Crystal & Symmetry & Functional & Remark & Result \\
\hline
FeIn$_{3}$ & P4$_{2}$/mnm & r²SCAN+rVV10 & - & unit-cell volume (Z = 4) 328.2 Å³; volume per atom 20.51 Å³ \\
CaAuBi & F-43m & PET-MAD-S 1.6 (machine-learned potential) & - & unit-cell volume 332.2 Å³; number of atoms in the cell 12 \\
HfZrNbSe$_{6}$ & R3 & rev-vdW-DF2 & - & unit-cell volume (hexagonal axes, 27 atoms) 637.3 Å³; volume per atom 23.61 Å³ \\
Cd4Zn3HgSe4Te4 & Cm & DFT-PBEsol & - & unit-cell volume (32 atoms) 923.3 Å³ \\
V$_{3}$(PO$_{4}$)$_{2}$ & P2$_{1}$/c & DFT-HSE06 & - & unit-cell volume (26 atoms) 337.7 Å³; volume per atom 12.99 Å³ \\
Pd$_{2}$Cu$_{4}$Sn & P4/nmm & DFT-r2SCAN & - & unit-cell volume 199.4 Å³; number of formula units Z 2 \\
Zr$_{3}$Al$_{5}$Sb$_{2}$ & Cmmm & DFT-r2SCAN & - & unit-cell volume 392.2 Å³; number of atoms in the cell 20 \\
PbCd$_{2}$SeTe$_{2}$ & Cm & DFT-r2SCAN & - & unit-cell volume 436.8 Å³; number of formula units Z 2 \\
LiTiCoSn & F-43m & DFT-HSE06 & - & unit-cell volume (Z = 4) 219.0 Å³ \\
WMoSi & P3m1 & DFT-PBEsol & - & unit-cell volume 44.34 Å³; number of formula units Z 1 \\
MgZr$_{6}$Bi$_{2}$ & P-62m & DFT-r2SCAN & - & unit-cell volume 211.8 Å³; number of formula units Z 1 \\
K$_{3}$Bi & P6$_{3}$/m & r²SCAN+rVV10 & - & unit-cell volume (Z = 2) 416.6 Å³ \\
TiVO$_{3}$ & R3c & DFT-r2SCAN & not the ground state & unit-cell volume (hexagonal axes) 310.1 Å³; number of formula units Z 6 \\
SC16 GaAs & - & PET-MAD-S 1.6+D3(BJ) (machine-learned potential) & - & unit-cell volume 331.6 Å³; number of atoms in the cell 16 \\
Ba$_{2}$TiNbO$_{6}$ & P4/mmm & DFT-PBEsol & - & unit-cell volume (Z = 1) 130.4 Å³; volume per atom 13.04 Å³ \\
Sc$_{2}$CSe & R3m & PET-OMAD-S (machine-learned potential) & - & unit-cell volume (hexagonal axes, 12 atoms) 247.5 Å³; volume per atom 20.63 Å³ \\